Computed values

Crystal; Space group; Case; Functional; Cohesive energy E_coh [eV atom⁻¹]
beta-NiGa; -; based on the r2SCAN crystal structure; RPA; 3.87
CaC2; I4/mmm; -; r2SCAN meta-GGA; 5.91
orthorhombic BaV2O6·H2O; No. 19; -; r2SCAN meta-GGA; 5.38